[r2SCAN+rVV10 with HSE06 band edges] SrO2 (001) on top of CaPdF6 (11-20): Ev(SrO2) - Ev(CaPdF6) = 2.72 eV, Ec(SrO2) - Ec(CaPdF6) = 2.99 eV
[r2SCAN+rVV10 with HSE06 band edges] Pm-3m KZnF3(110) on F-43m InP(110): Ev(KZnF3) - Ev(InP) = -3.23 eV, Ec(KZnF3) - Ec(InP) = 1.76 eV
[r2SCAN+rVV10 with HSE06 band edges] CaO2 (001) on top of PbS (100): Ev(CaO2) - Ev(PbS) = -2.31 eV, Ec(CaO2) - Ec(PbS) = 2.36 eV
[r2SCAN+rVV10 with HSE06 band edges] BaWO4 (101) on top of rhombohedral InSe (0001): Ev(BaWO4) - Ev(InSe) = -1.08 eV, Ec(BaWO4) - Ec(InSe) = 4.02 eV
[r2SCAN+rVV10 with HSE06 band edges] RbErO2 (0001) on top of MgO (100) (remark: 4f levels left out): Ev(RbErO2) - Ev(MgO) = 3.86 eV, Ec(RbErO2) - Ec(MgO) = 2.26 eV
[r2SCAN+rVV10 with HSE06 band edges] P-3m1 ZrS2(0001) on Fm-3m SrO(100): Ev(ZrS2) - Ev(SrO) = -0.272 eV, Ec(ZrS2) - Ec(SrO) = -3.38 eV
[r2SCAN+rVV10 with HSE06 band edges] CdAs2 (100) on top of CaO (100): Ev(CdAs2) - Ev(CaO) = 2.02 eV, Ec(CdAs2) - Ec(CaO) = -2.38 eV
[r2SCAN+rVV10 with HSE06 band edges] InGaP2 (112) [zincblende (110)] on top of AlGaN2 (100) [wurtzite (11-20)]: Ev(InGaP2) - Ev(AlGaN2) = 1.68 eV, Ec(InGaP2) - Ec(AlGaN2) = -0.92 eV
[r2SCAN+rVV10 with HSE06 band edges] P63mc CdS(10-10) on Cmcm BaZnOS(110): Ev(CdS) - Ev(BaZnOS) = -0.76 eV, Ec(CdS) - Ec(BaZnOS) = -1.94 eV
[r2SCAN+rVV10 with HSE06 band edges] ZrGeO4 (001) on top of Cr2O3 (10-11): Ev(ZrGeO4) - Ev(Cr2O3) = -1.55 eV, Ec(ZrGeO4) - Ec(Cr2O3) = -0.28 eV
[r2SCAN+rVV10 with HSE06 band edges] P63/mmc MoSe2(0001) on Fd-3m Ge(111), fit 2: Ev(MoSe2) - Ev(Ge) = -0.850 eV, Ec(MoSe2) - Ec(Ge) = -0.119 eV
[r2SCAN+rVV10 with HSE06 band edges] Ag2GeS3 (100) on top of Pr2O2Te (101) (remark: 4f levels left out): Ev(Ag2GeS3) - Ev(Pr2O2Te) = -0.45 eV, Ec(Ag2GeS3) - Ec(Pr2O2Te) = -1.08 eV
[HSE] AlInAs2 (100) [zincblende (110)] on top of CdGeAs2 (110) (remark: not checked against measurements): Ev(AlInAs2) - Ev(CdGeAs2) = -0.21 eV, Ec(AlInAs2) - Ec(CdGeAs2) = 0.75 eV
[r2SCAN+rVV10 with HSE06 band edges] CdGeAs2 (110) on top of La2Si2O7 (001): Ev(CdGeAs2) - Ev(La2Si2O7) = 3.33 eV, Ec(CdGeAs2) - Ec(La2Si2O7) = -3.17 eV
[r2SCAN+rVV10] CdSnAs2 (110) on top of InGaAs2 (100) [zincblende (110)] (remark: not checked against measurements): Ev(CdSnAs2) - Ev(InGaAs2) = -0.07 eV, Ec(CdSnAs2) - Ec(InGaAs2) = -0.30 eV
[r2SCAN+rVV10 with HSE06 band edges] SrN2O6 (111) on top of Li2Se (111): Ev(SrN2O6) - Ev(Li2Se) = -4.68 eV, Ec(SrN2O6) - Ec(Li2Se) = -2.58 eV
[r2SCAN+rVV10 with HSE06 band edges] trigonal GeO2 (10-10) on top of HfO2 (011) (Pbca): Ev(GeO2) - Ev(HfO2) = -0.638 eV, Ec(GeO2) - Ec(HfO2) = -1.22 eV
[r2SCAN+rVV10 with HSE06 band edges] rhombohedral LaAlO3 (10-14) on top of Nb2O5 (100): Ev(LaAlO3) - Ev(Nb2O5) = 0.0197 eV, Ec(LaAlO3) - Ec(Nb2O5) = 1.16 eV
[r2SCAN+rVV10 with HSE06 band edges] Cu2ZnSiS4 (010) on top of Cu2CdSiTe4 (103): Ev(Cu2ZnSiS4) - Ev(Cu2CdSiTe4) = -0.923 eV, Ec(Cu2ZnSiS4) - Ec(Cu2CdSiTe4) = 0.637 eV
[r2SCAN+rVV10 with HSE06 band edges] V2MoO8 (010) on top of ScVO4 (110): Ev(V2MoO8) - Ev(ScVO4) = 0.472 eV, Ec(V2MoO8) - Ec(ScVO4) = -1.72 eV
[r2SCAN+rVV10 with HSE06 band edges] KYS2 (0001) on top of YVO4 (100): Ev(KYS2) - Ev(YVO4) = 3.71 eV, Ec(KYS2) - Ec(YVO4) = 2.51 eV
[r2SCAN+rVV10 with HSE06 band edges] Pnma Ca2Sn(100) on R-3m Ba2PCl(01-12): Ev(Ca2Sn) - Ev(Ba2PCl) = 1.56 eV, Ec(Ca2Sn) - Ec(Ba2PCl) = 0.119 eV
[r2SCAN+rVV10 with HSE06 band edges] Zn2V2O7 (110) on top of Li2CN2 (101), coincidence cell 2: Ev(Zn2V2O7) - Ev(Li2CN2) = -2.12 eV, Ec(Zn2V2O7) - Ec(Li2CN2) = -3.58 eV
[r2SCAN+rVV10 with HSE06 band edges] SnSe (100) (Pnma) on top of tetragonal BaTiO3 (210): Ev(SnSe) - Ev(BaTiO3) = 2.67 eV, Ec(SnSe) - Ec(BaTiO3) = 0.36 eV
[r2SCAN+rVV10 with HSE06 band edges] AlAs (110) on top of PbZrO3 (001): Ev(AlAs) - Ev(PbZrO3) = 2.40 eV, Ec(AlAs) - Ec(PbZrO3) = 0.850 eV
[r2SCAN+rVV10 with HSE06 band edges] Ge (110) on top of CaP (10-10): Ev(Ge) - Ev(CaP) = 0.93 eV, Ec(Ge) - Ec(CaP) = 0.57 eV
[r2SCAN+rVV10 with HSE06 band edges] MgWO4 (11-1) on top of monoclinic HfO2 (11-1): Ev(MgWO4) - Ev(HfO2) = -1.03 eV, Ec(MgWO4) - Ec(HfO2) = -1.88 eV
[r2SCAN+rVV10 with HSE06 band edges] KCl (100) on top of ZnTe (100): Ev(KCl) - Ev(ZnTe) = -3.28 eV, Ec(KCl) - Ec(ZnTe) = 1.28 eV
[r2SCAN+rVV10 with HSE06 band edges] P4/nmm PrOI(001) on F-43m InP(110), fit 2 (remark: 4f levels left out): Ev(PrOI) - Ev(InP) = -1.51 eV, Ec(PrOI) - Ec(InP) = 1.43 eV
[r2SCAN+rVV10 with HSE06 band edges] P-4m2 Ga2AsP(100) [zincblende (110)] on R-3m Ba2PCl(10-14): Ev(Ga2AsP) - Ev(Ba2PCl) = 0.317 eV, Ec(Ga2AsP) - Ec(Ba2PCl) = 0.262 eV
[r2SCAN+rVV10 with HSE06 band edges] R-3m LiCoO2(0001) on Cmc21 Si2N2O(100): Ev(LiCoO2) - Ev(Si2N2O) = 1.82 eV, Ec(LiCoO2) - Ec(Si2N2O) = -0.58 eV
[r2SCAN+rVV10 with HSE06 band edges] InP (110) on top of Lu2O3 (110): Ev(InP) - Ev(Lu2O3) = 1.86 eV, Ec(InP) - Ec(Lu2O3) = -2.48 eV